First-principles data

According to r²SCAN, double perovskite NbEuBa2O6 in #225 has an average atomic basin volume of barium from Bader analysis of 23.6 Å³, an average atomic basin volume of europium from Bader analysis of 14.2 Å³, an average atomic basin volume of niobium from Bader analysis of 8.7 Å³ and an average atomic basin volume of oxygen from Bader analysis of 14.2 Å³. At the r2SCAN+rVV10 level, CaBiO5N in #44 shows a V_zz(Ca) of 3.19 ×10²¹ V/m², an asymmetry parameter of the electric field gradient at Ca of 0.27, an unsigned quadrupole coupling constant (QCC) of Ca of 3.15 MHz, a Ca NQR frequency ν_NQR (highest line) of 0.669 MHz, a V_zz(Bi) of 19.6 ×10²¹ V/m² and an asymmetry parameter of the electric field gradient at Bi of 0.58. According to r²SCAN, Be2RhMn in #225 has a V/N of 10.6 Å3/atom. According to r²SCAN, Ir6RhMn in #123 has a K_0 of 313 GPa. At the HSE level, TlSO3Cl in #166 shows a theoretical smallest valence-to-conduction band separation at the same k-point of 5.07 eV, a theoretical fundamental gap including spin–orbit effects of 4.87 eV and a theoretical min. direct gap (incl. SOC) of 4.94 eV. According to GGA-PBEsol, TaSe4 in #124 has a net magnetic moment μ of 0.00 μB per atom. At the LDA level, Ti3ZrHf2N6 in #12 shows a DOS within ~0.4 eV of E_F of 0.393 states/eV per atom. According to r2SCAN+U, the (110) surface of ZnMn2O4 in I41/amd (ending in half a plane of Zn over 2 O) has an outward shift δz of outer Zn atoms with respect to mid-slab of -0.87 angstrom. At the r2SCAN+U level, Th2S3-type Ti2O3 in #62 shows a formation energy of -3.08 eV per atom. In the lab, Ti2O3 (R-3c) shows a formation enthalpy of -1535.5 kJ/mol (298 K). According to r²SCAN, Ta6FeAs2 in P-62m has an average atomic basin volume of tantalum from Bader analysis of 15.7 Å³, an average atomic basin volume of iron from Bader analysis of 14.4 Å³ and an average atomic basin volume of arsenic from Bader analysis of 19.3 Å³. At the r²SCAN level, the Cr3Ca2O8(110) surface in #12 (15.3 Å slab) shows a largest atomic spin magnetic moment of 2.410 μ_B. At the r²SCAN level, MnN2H4SO4 in #56 shows a u_rms(O) along a at 298 K of 0.133 angstrom, a root-mean-square displacement of oxygen atoms along b at 298 K of 0.122 angstrom and an rms vibrational amplitude of oxygen in the c direction at 298 K of 0.124 angstrom.